Calculated properties

crystal & space group & system & functional & remark & result \\
\hline
TaHSeS & R3m & - & r²SCAN+rVV10 & - & average Bader volume per Ta atom 11.3 Å^3; average Bader volume per H atom 4.2 Å^3; average Bader volume per Se atom 25.2 Å^3; average Bader volume per S atom 23.6 Å^3 \\
In$_{2}$Y$_{6}$ON & Fm$\bar{3}$m, cubic & - & r2SCAN & - & unscreened Drude plasma frequency ħω_p 3.25 eV; lowest plasmon energy 0.72 eV; width of the transparent region above the plasmon frequency 0.00 eV; plasmonic figure of merit −ε′/ε″ at 633 nm 0.12; absorptance averaged over the solar spectrum in the opaque limit 50 %; fraction of daylight transmitted by a 10-nm-thick film 24 % \\
SrTiO$_{3}$ (strontium titanate) & P4mm, tetragonal & point defect Li$_\text{Sr}$ & DD-RSH-CAM & By its imaginary polar vibration the perfect crystal would distort at 0 K, and these numbers are for the undistorted form & (1+/1-) charge transition level above the VBM 1.07 eV; (1+/1-) charge transition level below the CBM 3.25 eV \\
RbNa$_{3}$O$_{8}$ & I4/mmm, tetragonal & - & r2SCAN & - & volume 15 Å³ per atom \\
La$_{2}$GaSn intermetallic & Amm2, orthorhombic & - & r2SCAN & - & 4p orbital population per Ga atom (occupied states) 2.2; Ga 4p-band center vs. E$_{F}$ (occupied states) -1.62 eV; 5s orbital population per Sn atom (occupied states) 1.3; Sn 5s-band center vs. E$_{F}$ (occupied states) -7.29 eV; 5p orbital population per Sn atom (occupied states) 2.8; Sn 5p-band center vs. E$_{F}$ (occupied states) -1.99 eV \\
Cu2ZnSiTe2Se2 & Fmm2 & (100) surface & r²SCAN+rVV10 & - & γ$_{surf}$ 0.7 J/m^2 \\
Al$_{2}$PAs & P$\bar{4}$m2, tetragonal & 1 GPa & PBEsol & - & min. optical phonon freq. at Γ (imag. as negative) 110.6 cm-1; lattice thermal conductivity at 300 K, averaged over x, y and z 50.98 W/(m·K); κ$_{L}$ perpendicular to c at 300 K 53.68 W/(m·K); κ$_{L}$ along the c axis at 300 K 45.58 W/(m·K); average κ$_{L}$ at 300 K (isotopically pure) 50.98 W/(m·K) \\
ZnHfB$_{2}$O$_{6}$ & R$\bar{3}$, rhombohedral & - & r²SCAN+rVV10 & - & mass per unit volume 6.16 g cm⁻³; energy relative to competing phases 40 meV/atom; cohesive energy of the solid 6.61 eV atom⁻¹ \\
Ba$_{2}$Mg$_{4}$In$_{3}$Al intermetallic & P$\bar{4}$m2, tetragonal & - & r2SCAN & - & reflectance dip wavelength 740 nm; reflectance at the dip 45 % \\
BiSrO$_{2}$Br & Cmcm, orthorhombic & point defect H$_\text{i}$, growth conditions giving the lowest defect formation energy & r²SCAN with HSE06 band edges & - & E$_{form}$ at the VBM (q = +1) -0.95 eV; E$_{form}$ at the VBM (q = 0) 2.31 eV; E$_{form}$ at the VBM (q = -1) 5.27 eV \\
Ta$_{6}$Cr$_{5}$Ru intermetallic & Immm, orthorhombic & - & r2SCAN & - & net magnetic moment μ 0.3 μ_B/atom \\
Ti4W2C3As3 & C2/c & - & r2SCAN & - & average Bader volume per Ti atom 8.8 Å^3; average Bader volume per W atom 13.4 Å^3; average Bader volume per C atom 12.1 Å^3; average Bader volume per As atom 20.0 Å^3 \\
Im-3m Ta(100) on Fm-3m NbN(100) & - & - & r²SCAN+rVV10 & - & work of separation (WoS) 2.90 J/m^2; shortest interfacial contact distance 2.20 Å; contact potential across the interface 0.659 eV \\
KCaSiO$_{4}$H & P2$_{1}$, monoclinic & - & r2SCAN & - & average net Bader charge per K atom 0.83 e; average net Bader charge per Ca atom 1.65 e; average net Bader charge per H atom 0.62 e; average net Bader charge per Si atom 3.29 e; average net Bader charge per O atom -1.60 e \\
Y8InSb3Te4 & R-3m & - & r²SCAN+rVV10 & - & unscreened Drude plasma frequency ħω_p 3.27 eV; lowest plasmon energy 15.17 eV; absorptance averaged over the solar spectrum in the opaque limit 62 %; fraction of daylight transmitted by a 10-nm-thick film 45 %; width of the hyperbolic frequency range 0.00 eV; average interband dielectric loss factor ε″ over the 800–2500 nm band 11 \\
Ga$_{5}$Sb$_{2}$AsS$_{3}$ & Pmm2, orthorhombic & - & TASK & - & harmonic average of the effective mass of holes over crystal directions 0.223 m₀ \\
Ga3AlBAs5 & R3m & - & PET-MAD-S 1.6 (machine-learned potential) & without LO-TO splitting & highest Γ-point phonon frequency 614 cm-1 \\
post-perovskite CaPtO$_{3}$(110) with a tetragonal TiAl$_{3}$(112) overlayer, fit 2 & - & - & r²SCAN+rVV10 & - & shortest interfacial contact distance 1.73 Å; interface dipole (ID) -0.995 eV \\
Pb$_{9}$Cl$_{2}$O$_{8}$F$_{16}$ & R$\bar{3}$, rhombohedral & - & r²SCAN+rVV10 & - & ΔE$_{hull}$ 43 meV/atom; cohesive energy of the solid 3.82 eV atom⁻¹; mass per unit volume 6.90 g cm⁻³; formation energy per atom including spin-orbit coupling -1.796 eV atom⁻¹ \\
Cs$_{3}$VTe$_{4}$ (cesium vanadium telluride) & Pnma, orthorhombic & temperature: 300 & Boltzmann equation in r²SCAN+rVV10 & - & mean κ$_{lat}$ at T = 300 K obtained by solving the phonon Boltzmann equation with r2SCAN force constants 0.18 W/(m·K); lattice thermal conductivity along the least conductive direction at 300 K (BTE, r2SCAN) 0.17 W/(m·K); κ$_{ph}$ anisotropy ratio (max/min, 300 K, r2SCAN-BTE) 1.18; mean phonon Γ/ω (r2SCAN+vdW, 300 K) 6.8 %; wave-like tunneling fraction of the lattice thermal conductivity at 300 K from r2SCAN with van der Waals corrections 59 % \\
SrZn2As2 & P-3m1 & - & PET-OMAD-S (machine-learned potential) & - & arithmetic mean of the Voigt and Reuss shear moduli 34.71 GPa; E$_{Hill}$ 86.72 GPa; elastic tensor component C$_{11}$ 116.1 GPa; elastic tensor component C$_{12}$ 30.03 GPa; elastic tensor component C$_{13}$ 32.68 GPa; elastic tensor component C$_{33}$ 96.70 GPa \\
Cu$_{5}$AuGa$_{2}$ intermetallic & I4/mmm, tetragonal & - & r2SCAN & - & ε″ (interband, 3 eV) 7.1; ε″ (interband, 5 eV) 6.5 \\
Ce$_{2}$Sn$_{5}$ intermetallic & Cmmm, orthorhombic & - & r2SCAN & - & average net Bader charge per Ce atom 1.31 e; average net Bader charge per Sn atom -0.52 e \\
CsRb$_{4}$Cl$_{5}$ (cesium rubidium chloride) & Immm, orthorhombic & - & r²SCAN+D3(BJ)-ATM & - & volume 37 Å³ per atom \\
Fe$_{3}$Si/ZnO(0001) interface & - & - & r²SCAN with HSE06 band edges & this method failed its lab check & n-type barrier height -0.84 eV; p-type barrier height 3.34 eV \\
Y3Ni2Ge4 & C2/m & - & r2SCAN & - & rigidity modulus 59.0 GPa; Young's modulus 149 GPa; Poisson's ratio ν 0.26; mass per unit volume 6.64 g cm⁻³; bulk modulus B 102 GPa; universal anisotropy index A^U 0.61 \\
Ag$_{4}$Au$_{2}$Ga intermetallic & P$\bar{1}$, triclinic & - & r2SCAN & - & product of resistivity and electron mean free path along the least favourable axis 13.2 ×10⁻¹⁶ Ω m² \\
CsAmS2 & R-3m & - & HSE06 & - & theoretical band gap 1.4 eV \\
Cu$_{5}$Au intermetallic & Amm2, orthorhombic & - & r2SCAN & - & DOS(E$_{F}$) (with SOC) 0.29 per eV per atom \\
cuprokalininite (copper thiochromite) & - & - & r2SCAN & - & D(E$_{F}$) 0.28 per eV per atom \\
SrNa$_{2}$P$_{4}$O$_{12}$ & P4/nbm, tetragonal & - & r2SCAN & - & root mean square atomic displacement (O, ∥ c, 298 K) 0.099 Å; rms displacement of O perpendicular to c at 298 K 0.098 Å \\
ZrWMn intermetallic & Imma, orthorhombic & (110) face & r2SCAN & - & γ$_{surf}$ 2.6 J/m^2 \\